Within DFT (r2SCAN), BaPtZn (P6₃/mmc, hexagonal) is found to have an interband contribution to ε_2 at 0.5 eV of 20, an interband contribution to ε_2 at 0.75 eV of 28, an interband contribution to ε_2 at 1 eV of 24, an interband contribution to ε_2 at 1.25 eV of 16, an interband contribution to ε_2 at 1.5 eV of 18 and an interband contribution to ε_2 at 2 eV of 13. Within r2SCAN+U, C₂FeO₆Zn (P1̄, triclinic) is found to have a first-neighbor distance r(C–O) of 1.28 Å, a first-neighbor distance r(Zn–O) of 2.09 Å and a first-neighbor distance r(Fe–O) of 2.13 Å. Within r2SCAN+rVV10, InSiTe₃ (C2/m, monoclinic) (at 600 K) is found to have a median group velocity v_g of the heat carriers in the most thermally resistive direction of 1.4 km/s and a median phonon scattering time for heat-carrying modes in the direction of poorest heat conduction of 38 ps. Within DFT (r2SCAN), S₄Zr₃ (Cmmm, orthorhombic) is found to have a second-order elastic constant C44 of 28.8 GPa, a second-order elastic constant C55 of 94.3 GPa and a second-order elastic constant C66 of 34.3 GPa. Within DFT (r2SCAN), Pd9InBi2 (P4/mmm) is found to have a reflectivity for light of wavelength 450 nm of 65 %, a reflectivity for light of wavelength 550 nm of 66 %, a reflectivity for light of wavelength 633 nm of 67 % and a reflectivity for light of wavelength 650 nm of 67 %. Within DFT (r2SCAN), the AlAuMg₂ (0001) surface (P6₃/mmc, hexagonal) (Mg-terminated, with AuAl beneath) is found to have an average surface stress (f_xx + f_yy)/2 (positive in tension) of 0.9 N/m. Alᵢ in CuAu-I Ga₀.₅Al₀.₅As was studied in hybrid DFT (HSE06) (remark: further charges may be stable), where its donor level (1+/0) above E_v equals 1.83 eV and its donor level (1+/0) below E_c equals 0.02 eV. CuGaTe₄Zn₂ (I4̄2m, tetragonal) was studied in DFT (r2SCAN), where its lowest q = 0 optical phonon frequency ν_opt (minus sign if imaginary) equals 58.40 cm⁻¹. Th2O2S (I4/mmm) was studied in DFT (r2SCAN), where its density ρ equals 9.47 g/cm3, its energy above the convex hull of competing phases equals 337 meV/atom, its cohesive energy equals 7.10 eV/atom and its electronic DOS g(E_F) equals 0.44 per eV per atom. Within hybrid DFT (HSE06), CsCl-type calcium telluride (at 1 GPa) is found to have a unit-cell edge length a of 3.887 Å, a density ρ of 4.739 g/cm3, an avg. NN distance r_NN of 3.367 Å, a minimum distance from Te to its nearest neighbors of 3.367 Å, a distance from tellurium to the furthest atom in its first coordination sphere of 3.367 Å and a volume change of -2.220 %. As measured, CaTe (B1, Fm-3m) at ambient pressure has a density of 4.33 g/cm³. Within DFT (r2SCAN), NNi₂Zr₄ (Fd3̄m, cubic) is found to have an ε_1 at 633 nm of 4.4 and an ε″(633 nm) of 17. N-type carriers in Lu₄O₁₂Zr₃ (P1, triclinic) was studied in r2SCAN + SOC, where its Seebeck coefficient S at T = 300 K and doping concentration 1e+18 cm⁻³ equals -689 μV/K, its Seebeck coefficient S at T = 300 K and doping concentration 1e+19 cm⁻³ equals -491 μV/K, its Seebeck coefficient S at T = 300 K and doping concentration 1e+20 cm⁻³ equals -297 μV/K and its Seebeck coefficient S at T = 300 K and doping concentration 1e+21 cm⁻³ equals -120 μV/K. Within r2SCAN+D3(BJ), ClI₅Ir₃P₃ (P31m, trigonal) is found to have a Γ-point frequency of the computational cell's topmost phonon branch of 486.6 cm⁻¹. Within PBE0, Bi₂MgRb₂Sr (P4̄m2, tetragonal) (on the lattice of Cs2SrMgBi2) (remark: without LO-TO splitting) is found to have a highest-frequency Γ mode without LO–TO splitting of 174 cm⁻¹. Within r2SCAN shifted to the HSE06 gap, CsRb2PuF6 (P21/c) is found to have a refractive index extrapolated to infinite wavelength of 1.46, a high-frequency relative permittivity of 2.12, a 589 nm refractive index of 1.47, a static electronic birefringence of 0.010, a birefringence value (Δn) at λ = 589 nm of 0.011 and an Abbe number V_d of 68. Within DFT (LDA), KO₄Se (P1̄, triclinic) (remark: doubtful: it includes the strain energy of another functional's geometry) is found to have an E_f of -1.21 eV/atom. Cm(CN₂)F (Cmcm, orthorhombic) was studied in hybrid DFT (HSE06), where its computed E_g^dir equals 4.10 eV and its computed band gap with SOC equals 4.05 eV. Within r2SCAN+rVV10, C₄H₉N₉O₅ (P1̄, triclinic) is found to have a B/G of 2.14, a longitudinal elastic wave velocity (v_l) of 4.70 km/s, a transverse speed of sound of 2.52 km/s, a Debye-averaged speed of sound of 2.82 km/s, a θ_Debye of 408 K and a minimum lattice thermal conductivity of 1.3 W/m·K. Osmium-189 Mössbauer spectra of CsO₈Os₂Rb₃ (P3̄m1, trigonal) was studied in DFT (r2SCAN), where its Os IS (vs. 189Ir source) equals -1.57 mm/s. N(Ga) in AlGa₂N₃ (Imm2, orthorhombic) was studied in hybrid DFT (HSE06), where its double donor level (2+/1+) above E_v equals 0.85 eV, its double donor level (2+/1+) below E_c equals 2.91 eV, its donor level (1+/0) above E_v equals 2.12 eV, its donor level (1+/0) below E_c equals 1.65 eV, its acceptor level (0/1-) above E_v equals 2.35 eV and its acceptor level (0/1-) below E_c equals 1.42 eV. C₆H₇CdI₂NO (P1̄, triclinic) was studied in r2SCAN+rVV10, where its energy above the hull (EAH) equals 239 meV/atom, its cohesive energy equals 4.33 eV/atom, its density ρ equals 2.97 g/cm3 and its heat of formation with spin-orbit effects included equals -0.193 eV/atom. AlOScY₂ (P4/mmm, tetragonal) was studied in DFT (r2SCAN), where its O 2p PDOS per atom integrated over occupied states equals 4.9 and its centroid of the occupied O 2p PDOS (E_F = 0) equals -6.66 eV. Within DFT (r2SCAN), AsCu₂LiS₄ (I4̄2m, tetragonal) is found to have an energy above the hull (EAH) of 12 meV/atom, a cohesive energy of 3.52 eV/atom and a density ρ of 3.72 g/cm3. Pt₂Si₂Tb (I4/mmm, tetragonal) was studied in DFT (r2SCAN), where its E_f equals -1.11 eV/atom. Within DFT (r2SCAN), Se₈SnV₄ (C2/m, monoclinic) is found to have a Sn 5s contribution to N(E_F) in states per eV per Sn atom of 0.28, a Sn 5p contribution to N(E_F) in states per eV per Sn atom of 0.037, a V 3d contribution to N(E_F) in states per eV per V atom of 0.29 and a Se 4p contribution to N(E_F) in states per eV per Se atom of 0.12. SrSn(010) on CsN₃(101) was studied in r2SCAN+rVV10, where its shortest film–substrate distance equals 2.66 Å and its interfacial dipole equals 0.922 eV. Ge₂Se₅Sr₂ (P2₁/c, monoclinic) was studied in r2SCAN+rVV10, where its electron DOS effective mass equals 0.57 m_0, its N_c at 300 K equals 1.1e+19 per cm³, its energy distance from the lowest conduction band to the next equals 0.25 eV, its effective mass of holes equals 1.4 m_0, its m*_DOS,h equals 1.9 m_0 and its N_v at 300 K equals 6.8e+19 per cm³. B₂CaO₆Pt (R3̄, rhombohedral) (at 300 K) was studied in DFT (r2SCAN), where its frequency ω at which the normalized cumulative κ_L of 100 nm grains reaches 50% equals 100 cm⁻¹ and its frequency ω at which the normalized cumulative κ_L of 100 nm grains reaches 90% equals 208 cm⁻¹. Within DFT (r2SCAN), Mn₂TiV (P4/mmm, tetragonal) is found to have a Ti 3d contribution to N(E_F) in states per eV per Ti atom of 0.85, a V 3d contribution to N(E_F) in states per eV per V atom of 0.46 and a Mn 3d contribution to N(E_F) in states per eV per Mn atom of 0.73. Si₀.₇₉B₀.₁₃Al₀.₀₈Ox glass was studied in DFT (r2SCAN) (remark: a learned potential made the glass), where its static relative permittivity equals 3.810. Within DFT (r2SCAN), Au₂LaSi₄Y₂Zn₂ (Immm, orthorhombic) is found to have a second-order elastic constant C44 of 60.6 GPa, a second-order elastic constant C55 of 73.2 GPa and a second-order elastic constant C66 of 56.0 GPa. Bi₄NbTi₄ (I4/m, tetragonal) was studied in DFT (r2SCAN), where its elastic shear modulus equals 21 GPa and its elastic modulus equals 55 GPa.